Ba2CaSn2Sb4 (C2/m, No. 12) / HSE / theoretical electronic band gap: 0.0 eV